Task: estimate the DFT (r2SCAN) result for orthorhombic AlMgCa [No. 59].
Answer: lightness (L*) 86, CIELAB a* 1, CIE b* 13 and metric chroma C*$_{ab}$ 13

Q: What does r2SCAN + spin-orbit coupling give for p-type conduction in monoclinic RbZnH$_2$Se$_2$O$_6$Cl [No. 13] (remark: The holes are so heavy that they may hop rather than move in bands, which the calculation assumes)?
A: The absolute Seebeck coefficient S(T = 300 K) at doping level N = 1e+18 cm⁻³ is 729 μV/K, the absolute Seebeck coefficient S(T = 300 K) at doping level N = 1e+19 cm⁻³ is 531 μV/K, the absolute Seebeck coefficient S(T = 300 K) at doping level N = 1e+20 cm⁻³ is 336 μV/K and the absolute Seebeck coefficient S(T = 300 K) at doping level N = 1e+21 cm⁻³ is 158 μV/K.

Task: estimate the r2SCAN with HSE06 band edges result for the v$_{O}$ defect in grossular (Al$_2$Ca$_3$Si$_3$O$_{12}$).
Answer: zero-phonon line for hole capture in charge state 0 3.58 eV, Franck–Condon relaxation energy on hole trapping by the 0 charge state 1.40 eV, ⟨ħω⟩ (h⁺ capture, initial q = 0) 74 meV, lower-bound estimate of the Huang–Rhys parameter S for hole trapping in charge state 0 18.9, classical NMP hole-capture barrier (initial charge state 0) 0.84 eV and luminescence peak if a centre of charge 0 captures a hole radiatively 2.17 eV

Q: What does DFT (r2SCAN) give for orthorhombic SnLiSbS$_4$ [No. 74]?
A: The hole effective mass along the c axis is 0.54 m0, the hole effective mass along b is 1.8 m0 and the effective hole mass parallel to a is 2.2 m0.

Task: estimate the DFT (r2SCAN) result for tetragonal CuPd$_4$Y$_2$Sb$_3$ [No. 115].
Answer: bare conduction-electron plasma energy E$_p$ 3.88 eV, unscreened plasma energy (minimum over polarisation directions) 3.40 eV, lowest plasmon energy 14.43 eV, LSPR quality factor −ε′/ε″ (λ = 633 nm) 0.03, absorptance averaged over the solar spectrum in the opaque limit 46 % and daylight transmittance of a 10 nm film 37 %

Task: estimate the r2SCAN+U result for orthorhombic Al$_4$Mn$_2$Si$_5$O$_{18}$ [No. 66] (at 600 K).
Answer: lattice thermal conductivity κ$_L$ 3.0 W/(m K), isotopically pure lattice thermal conductivity 3.0 W/(m K), phonon thermal conductivity for a grain size of 100 nm 2.5 W/(m K), phonon thermal diffusivity 1.2 mm²/s, volumetric specific heat at constant volume 2.57 MJ/(m³ K) and anharmonic phonon line width in % of frequency (heat-capacity-weighted average) 3.5

Task: estimate the DD-RSH-CAM result for the C$_{N}$ defect in monoclinic Zn$_2$GeSiN$_4$ [No. 4] (site 2a at 0.44 0.87 0.39).
Answer: ε(0/−1) − E$_v$ 2.18 eV and E$_c$ − ε(0/−1) 2.62 eV

Q: What does HISS give for Nb2Ru [P-3m1] (at 6 GPa)?
A: The lowest q = 0 optical phonon frequency ν$_{opt}$ (minus sign if imaginary) is 200.8 1/cm.

Q: What does DFT (r2SCAN) give for Zr3PN6 [Cmc21]?
A: The average Zr Bader charge is 2.45 e, the average P Bader charge is 3.54 e and the average N Bader charge is -1.82 e.

Q: What does DFT (r2SCAN) give for monoclinic NiGe$_2$ [No. 12]?
A: The real part of the dielectric function at 633 nm is -1.9 and the imaginary part of the dielectric constant at a wavelength of 633 nm is 34.

Task: estimate the r2SCAN+rVV10 result for hexagonal Mo$_2$WSe$_2$S$_4$ [No. 187].
Answer: electron band mass 0.66 m0

Task: estimate the DFT (r2SCAN) result for tetragonal RhZr$_4$Mg [No. 123].
Answer: Drude plasma frequency 3.50 eV, Fermi velocity v$_F$ (rms) 3.82 ×10⁵ m/s, figure of merit ρ$_{0λ}$ 17.0 ×10⁻¹⁶ Ω m², lowest Drude plasma frequency 2.30 eV, maximum plasma frequency 3.97 eV and resistivity × MFP along the best axis 13.0 ×10⁻¹⁶ Ω m²